Q: What does r2SCAN give for Sr₄PdCu₃ (Pmm2)?
A: The bare plasma frequency ω_pl is 3.59 eV, the rms band velocity at the Fermi level is 5.54 ×10⁵ m/s, the resistivity–mean free path product (ρλ) is 22.3 ×10⁻¹⁶ Ω m², the minimum unscreened plasma frequency is 2.49 eV, the ω_p,max is 4.47 eV and the product of resistivity and electron mean free path along the most favourable axis is 14.9 ×10⁻¹⁶ Ω m².

Q: What does r2SCAN+rVV10 give for pyrite-type MnTe₂?
A: The bare plasma frequency ω_pl is 0.58 eV, the rms band velocity at the Fermi level is 2.63 ×10⁵ m/s and the resistivity–mean free path product (ρλ) is 427 ×10⁻¹⁶ Ω m².

Task: estimate the r2SCAN result for Pd₁₅CuIn₄ (P4/mmm).
Answer: bare plasma frequency ω_pl 4.05 eV, rms band velocity at the Fermi level 3.93 ×10⁵ m/s, resistivity–mean free path product (ρλ) 14.7 ×10⁻¹⁶ Ω m², minimum unscreened plasma frequency 3.55 eV, ω_p,max 4.29 eV and product of resistivity and electron mean free path along the most favourable axis 12.8 ×10⁻¹⁶ Ω m²

Q: What does r2SCAN give for Mg₁₄HfZn (Amm2)?
A: The bare plasma frequency ω_pl is 3.84 eV, the rms band velocity at the Fermi level is 5.38 ×10⁵ m/s, the resistivity–mean free path product (ρλ) is 20.1 ×10⁻¹⁶ Ω m², the minimum unscreened plasma frequency is 3.06 eV, the ω_p,max is 4.23 eV and the product of resistivity and electron mean free path along the most favourable axis is 17.1 ×10⁻¹⁶ Ω m².

Q: What does r2SCAN+rVV10 give for LiNpZrSe₄ (Imma)?
A: The bare plasma frequency ω_pl is 0.36 eV, the rms band velocity at the Fermi level is 1.52 ×10⁵ m/s, the resistivity–mean free path product (ρλ) is 641 ×10⁻¹⁶ Ω m², the minimum unscreened plasma frequency is 0.20 eV, the ω_p,max is 0.43 eV and the product of resistivity and electron mean free path along the most favourable axis is 425 ×10⁻¹⁶ Ω m².

Task: estimate the r2SCAN result for Pt2TaGa (P4/mmm).
Answer: bare plasma frequency ω_pl 5.89 eV, rms band velocity at the Fermi level 5.27 ×10⁵ m/s, resistivity–mean free path product (ρλ) 8.52 ×10⁻¹⁶ Ω m², minimum unscreened plasma frequency 5.86 eV, ω_p,max 5.90 eV and product of resistivity and electron mean free path along the most favourable axis 8.16 ×10⁻¹⁶ Ω m²

Task: estimate the r2SCAN result for Cu2SBr2 (C2/m).
Answer: bare plasma frequency ω_pl 1.47 eV, rms band velocity at the Fermi level 1.91 ×10⁵ m/s, resistivity–mean free path product (ρλ) 46.0 ×10⁻¹⁶ Ω m², minimum unscreened plasma frequency 1.11 eV, ω_p,max 1.81 eV and product of resistivity and electron mean free path along the most favourable axis 25.4 ×10⁻¹⁶ Ω m²

Q: What does r2SCAN give for Pd₃Cu₂Al (Cmmm)?
A: The bare plasma frequency ω_pl is 5.16 eV, the rms band velocity at the Fermi level is 7.09 ×10⁵ m/s, the resistivity–mean free path product (ρλ) is 14.0 ×10⁻¹⁶ Ω m², the minimum unscreened plasma frequency is 4.84 eV, the ω_p,max is 5.54 eV and the product of resistivity and electron mean free path along the most favourable axis is 11.8 ×10⁻¹⁶ Ω m².

Task: estimate the r2SCAN result for CoNi (R-3m).
Answer: bare plasma frequency ω_pl 7.53 eV, rms band velocity at the Fermi level 4.80 ×10⁵ m/s, resistivity–mean free path product (ρλ) 5.06 ×10⁻¹⁶ Ω m², minimum unscreened plasma frequency 6.76 eV, ω_p,max 7.89 eV and product of resistivity and electron mean free path along the most favourable axis 4.37 ×10⁻¹⁶ Ω m²

Q: What does r2SCAN give for Ca₂Pd₅P₂ (P4/mmm)?
A: The bare plasma frequency ω_pl is 3.06 eV, the rms band velocity at the Fermi level is 4.90 ×10⁵ m/s, the resistivity–mean free path product (ρλ) is 29.6 ×10⁻¹⁶ Ω m², the minimum unscreened plasma frequency is 2.95 eV, the ω_p,max is 3.26 eV and the product of resistivity and electron mean free path along the most favourable axis is 28.4 ×10⁻¹⁶ Ω m².

Q: What does r2SCAN give for TiTa₂Si₆ (C222)?
A: The bare plasma frequency ω_pl is 3.84 eV, the rms band velocity at the Fermi level is 6.26 ×10⁵ m/s, the resistivity–mean free path product (ρλ) is 23.3 ×10⁻¹⁶ Ω m², the minimum unscreened plasma frequency is 3.55 eV, the ω_p,max is 4.25 eV and the product of resistivity and electron mean free path along the most favourable axis is 22.0 ×10⁻¹⁶ Ω m².

Q: What does r2SCAN give for La₅Ag₄Zn (P4/mmm)?
A: The bare plasma frequency ω_pl is 4.07 eV, the rms band velocity at the Fermi level is 4.93 ×10⁵ m/s, the resistivity–mean free path product (ρλ) is 15.8 ×10⁻¹⁶ Ω m², the minimum unscreened plasma frequency is 3.26 eV, the ω_p,max is 4.42 eV and the product of resistivity and electron mean free path along the most favourable axis is 13.7 ×10⁻¹⁶ Ω m².

Q: What does r2SCAN+rVV10 give for La₅PTe₄ (I4/mmm)?
A: The bare plasma frequency ω_pl is 3.73 eV, the rms band velocity at the Fermi level is 5.76 ×10⁵ m/s, the resistivity–mean free path product (ρλ) is 21.3 ×10⁻¹⁶ Ω m², the minimum unscreened plasma frequency is 2.74 eV, the ω_p,max is 4.13 eV and the product of resistivity and electron mean free path along the most favourable axis is 17.5 ×10⁻¹⁶ Ω m².

Task: estimate the r2SCAN result for Ce2GdRu2 (C2/c).
Answer: bare plasma frequency ω_pl 1.51 eV, rms band velocity at the Fermi level 1.70 ×10⁵ m/s, resistivity–mean free path product (ρλ) 40.4 ×10⁻¹⁶ Ω m², minimum unscreened plasma frequency 1.29 eV, ω_p,max 1.84 eV and product of resistivity and electron mean free path along the most favourable axis 29.4 ×10⁻¹⁶ Ω m²

Task: estimate the r2SCAN result for La₅Sc₄Sn₄ (I4/m).
Answer: bare plasma frequency ω_pl 1.50 eV, rms band velocity at the Fermi level 2.15 ×10⁵ m/s, resistivity–mean free path product (ρλ) 52.6 ×10⁻¹⁶ Ω m², minimum unscreened plasma frequency 1.01 eV, ω_p,max 2.16 eV and product of resistivity and electron mean free path along the most favourable axis 26.7 ×10⁻¹⁶ Ω m²

Q: What does r2SCAN give for SrMgZnAl₂ (Imm2)?
A: The bare plasma frequency ω_pl is 5.13 eV, the rms band velocity at the Fermi level is 8.14 ×10⁵ m/s, the resistivity–mean free path product (ρλ) is 15.4 ×10⁻¹⁶ Ω m², the minimum unscreened plasma frequency is 4.87 eV, the ω_p,max is 5.59 eV and the product of resistivity and electron mean free path along the most favourable axis is 13.8 ×10⁻¹⁶ Ω m².

Q: What does r2SCAN give for La₃IrIn₃Sn₂ (P6̄2m)?
A: The bare plasma frequency ω_pl is 2.49 eV, the rms band velocity at the Fermi level is 4.94 ×10⁵ m/s, the resistivity–mean free path product (ρλ) is 39.5 ×10⁻¹⁶ Ω m², the minimum unscreened plasma frequency is 2.26 eV, the ω_p,max is 2.91 eV and the product of resistivity and electron mean free path along the most favourable axis is 26.6 ×10⁻¹⁶ Ω m².

Task: estimate the r2SCAN result for Sc5Zr5Ga6 (Amm2).
Answer: bare plasma frequency ω_pl 1.45 eV, rms band velocity at the Fermi level 1.50 ×10⁵ m/s, resistivity–mean free path product (ρλ) 38.3 ×10⁻¹⁶ Ω m², minimum unscreened plasma frequency 1.30 eV, ω_p,max 1.53 eV and product of resistivity and electron mean free path along the most favourable axis 35.5 ×10⁻¹⁶ Ω m²

Q: What does r2SCAN give for Y2Au2Sn3 (Cmcm)?
A: The bare plasma frequency ω_pl is 2.95 eV, the rms band velocity at the Fermi level is 5.12 ×10⁵ m/s, the resistivity–mean free path product (ρλ) is 30.8 ×10⁻¹⁶ Ω m², the minimum unscreened plasma frequency is 2.38 eV, the ω_p,max is 3.21 eV and the product of resistivity and electron mean free path along the most favourable axis is 25.9 ×10⁻¹⁶ Ω m².

Q: What does r2SCAN give for AmZn3P3 (Cmcm)?
A: The bare plasma frequency ω_pl is 2.06 eV, the rms band velocity at the Fermi level is 2.80 ×10⁵ m/s, the resistivity–mean free path product (ρλ) is 36.2 ×10⁻¹⁶ Ω m², the minimum unscreened plasma frequency is 0.30 eV, the ω_p,max is 2.55 eV and the product of resistivity and electron mean free path along the most favourable axis is 23.8 ×10⁻¹⁶ Ω m².

Q: What does r2SCAN give for Ca₂ZrPt₄Ge₃ (P4̄m2)?
A: The bare plasma frequency ω_pl is 3.05 eV, the rms band velocity at the Fermi level is 3.60 ×10⁵ m/s, the resistivity–mean free path product (ρλ) is 21.3 ×10⁻¹⁶ Ω m², the minimum unscreened plasma frequency is 2.79 eV, the ω_p,max is 3.17 eV and the product of resistivity and electron mean free path along the most favourable axis is 19.1 ×10⁻¹⁶ Ω m².

Q: What does r2SCAN give for ZrTa2Pd9 (I4/mmm)?
A: The bare plasma frequency ω_pl is 4.23 eV, the rms band velocity at the Fermi level is 5.83 ×10⁵ m/s, the resistivity–mean free path product (ρλ) is 17.0 ×10⁻¹⁶ Ω m², the minimum unscreened plasma frequency is 3.02 eV, the ω_p,max is 4.72 eV and the product of resistivity and electron mean free path along the most favourable axis is 13.4 ×10⁻¹⁶ Ω m².

Q: What does r2SCAN give for YMg₃Ag₄ (P4/mmm)?
A: The bare plasma frequency ω_pl is 5.86 eV, the rms band velocity at the Fermi level is 7.86 ×10⁵ m/s, the resistivity–mean free path product (ρλ) is 11.6 ×10⁻¹⁶ Ω m², the minimum unscreened plasma frequency is 5.68 eV, the ω_p,max is 6.21 eV and the product of resistivity and electron mean free path along the most favourable axis is 10.2 ×10⁻¹⁶ Ω m².

Task: estimate the r2SCAN result for Ba₃Rh₄Ge₁₆ (I4/mmm).
Answer: bare plasma frequency ω_pl 3.07 eV, rms band velocity at the Fermi level 3.98 ×10⁵ m/s, resistivity–mean free path product (ρλ) 22.3 ×10⁻¹⁶ Ω m², minimum unscreened plasma frequency 2.47 eV, ω_p,max 3.34 eV and product of resistivity and electron mean free path along the most favourable axis 19.1 ×10⁻¹⁶ Ω m²

Task: estimate the r2SCAN result for La₂GaSn₂ (C2/m).
Answer: bare plasma frequency ω_pl 1.43 eV, rms band velocity at the Fermi level 3.70 ×10⁵ m/s, resistivity–mean free path product (ρλ) 94.0 ×10⁻¹⁶ Ω m², minimum unscreened plasma frequency 1.19 eV, ω_p,max 1.55 eV and product of resistivity and electron mean free path along the most favourable axis 77.9 ×10⁻¹⁶ Ω m²

Q: What does r2SCAN give for La3Cu2Au4 (C2/m)?
A: The bare plasma frequency ω_pl is 4.56 eV, the rms band velocity at the Fermi level is 5.42 ×10⁵ m/s, the resistivity–mean free path product (ρλ) is 13.5 ×10⁻¹⁶ Ω m², the minimum unscreened plasma frequency is 3.86 eV, the ω_p,max is 4.92 eV and the product of resistivity and electron mean free path along the most favourable axis is 11.8 ×10⁻¹⁶ Ω m².

Task: estimate the r2SCAN result for YAu₂Zn (Pnma).
Answer: bare plasma frequency ω_pl 4.15 eV, rms band velocity at the Fermi level 4.83 ×10⁵ m/s, resistivity–mean free path product (ρλ) 14.7 ×10⁻¹⁶ Ω m², minimum unscreened plasma frequency 2.97 eV, ω_p,max 4.77 eV and product of resistivity and electron mean free path along the most favourable axis 11.3 ×10⁻¹⁶ Ω m²

Q: What does r2SCAN give for Sc₂Co (I4/mcm)?
A: The bare plasma frequency ω_pl is 2.37 eV, the rms band velocity at the Fermi level is 1.95 ×10⁵ m/s, the resistivity–mean free path product (ρλ) is 19.5 ×10⁻¹⁶ Ω m², the minimum unscreened plasma frequency is 1.58 eV, the ω_p,max is 2.68 eV and the product of resistivity and electron mean free path along the most favourable axis is 15.1 ×10⁻¹⁶ Ω m².

Q: What does r2SCAN give for Sr₂PtAl₇ (P4̄m2)?
A: The bare plasma frequency ω_pl is 4.47 eV, the rms band velocity at the Fermi level is 7.06 ×10⁵ m/s, the resistivity–mean free path product (ρλ) is 18.5 ×10⁻¹⁶ Ω m², the minimum unscreened plasma frequency is 2.74 eV, the ω_p,max is 5.12 eV and the product of resistivity and electron mean free path along the most favourable axis is 14.6 ×10⁻¹⁶ Ω m².

Q: What does r2SCAN give for CrMn (Pm3̄m)?
A: The bare plasma frequency ω_pl is 5.21 eV, the rms band velocity at the Fermi level is 4.70 ×10⁵ m/s, the resistivity–mean free path product (ρλ) is 9.40 ×10⁻¹⁶ Ω m² and the transport spin polarisation is 61 %.

Q: What does r2SCAN give for PtCuAu14 (Amm2)?
A: The bare plasma frequency ω_pl is 6.72 eV, the rms band velocity at the Fermi level is 10.3 ×10⁵ m/s, the resistivity–mean free path product (ρλ) is 11.9 ×10⁻¹⁶ Ω m², the minimum unscreened plasma frequency is 6.31 eV, the ω_p,max is 7.25 eV and the product of resistivity and electron mean free path along the most favourable axis is 10.3 ×10⁻¹⁶ Ω m².

Task: estimate the r2SCAN result for LaMn₄Ge₆ (Cm).
Answer: bare plasma frequency ω_pl 1.55 eV, rms band velocity at the Fermi level 2.22 ×10⁵ m/s, resistivity–mean free path product (ρλ) 50.9 ×10⁻¹⁶ Ω m², minimum unscreened plasma frequency 1.29 eV, ω_p,max 1.71 eV and product of resistivity and electron mean free path along the most favourable axis 42.5 ×10⁻¹⁶ Ω m²